Calculated properties

1. Hf2MnIn (P4/mmm, no. 123): AM05 B_0 127 GPa
2. ThCr4Al8 (I4/mmm, no. 139): DFT (r2SCAN) B_0 99 GPa
3. SbAt3 (R-3, no. 148): r2SCAN+D3(BJ) B_0 13 GPa
4. La4Au3Al (Pmm2, no. 25): DFT (r2SCAN) B_0 62 GPa
5. elpasolite Cs2LiLuCl6: r2SCAN+rVV10 B_0 27 GPa
6. Sr2Mn2P2N (C2/m, no. 12): DFT (r2SCAN) B_0 64 GPa
7. YPaRh2 (P21/m, no. 11): DFT (r2SCAN) B_0 115 GPa
8. Pr3Au5In (Amm2, no. 38): DFT (r2SCAN) B_0 88 GPa
9. Ni3VW2O12 (P2/c): DFT (r2SCAN) B_0 167 GPa
10. Mg4LaSi3 (P4/mmm, no. 123): DFT-PBEsol B_0 64 GPa
11. Mo2NiB2 (P4/mbm, no. 127): DFT (r2SCAN) B_0 312 GPa
12. Sc4HfRu5 (P4/mmm): DFT (r2SCAN) B_0 162 GPa
13. Ca2Rh3IrGa4 (P-4m2, no. 115): DFT (r2SCAN) B_0 118 GPa
14. Sc2MnCuSn4 (Amm2): SevenNet-l3i5 (machine-learned potential) B_0 61 GPa
15. PtRh5Te8 (F-43m, no. 216): DFT (r2SCAN) B_0 103 GPa
16. Sr2NH (Fd-3m, no. 227): DFT (r2SCAN) B_0 47 GPa
17. LuSn2 (Cmcm, no. 63): DFT (r2SCAN) B_0 66 GPa
18. SrZnIn2Sn (I4mm): r2SCAN+rVV10 B_0 49 GPa
19. Zr3Ru3Si2Ge (P-62c, no. 190): PET-OMAD-S (machine-learned potential) B_0 184 GPa
20. Sc2MgSnN (P4/mmm, no. 123): DFT (r2SCAN) B_0 105 GPa
21. CsTlAg2Br3Cl (P1, no. 1): DFT-PBEsol B_0 11 GPa
22. Cu2ZnSiSe2S2 (C2, no. 5): r2SCAN+rVV10 B_0 83 GPa
23. Sc6CrTe2 (P-62m, no. 189): DFT (r2SCAN) B_0 66 GPa
24. ordered In0.5Ga0.5As0.5P0.5 (R3m, no. 160): r2SCAN+rVV10 B_0 70 GPa
25. Li2PbF6 (P-31m, no. 162): SevenNet-0 (machine-learned potential) B_0 41 GPa
26. Na4GaAl2Si3O12Cl (Cc, no. 9): DFT (r2SCAN) B_0 59 GPa
27. CaCu2InS4 (I-42m): PET-MAD-S 1.6 (machine-learned potential) B_0 58 GPa
28. La7PN5 (Cmcm, no. 63): DFT (r2SCAN) B_0 98 GPa
29. Cu2CrTe4 (I-42m, no. 121): r2SCAN+rVV10 B_0 26 GPa
30. Mg2Rh5B3 (P4/mbm): DFT (r2SCAN) B_0 227 GPa
31. Hf2Ni9Sb (P4/mmm, no. 123): DFT (r2SCAN) B_0 194 GPa
32. WRu7 (P-6m2, no. 187): DFT (r2SCAN) B_0 336 GPa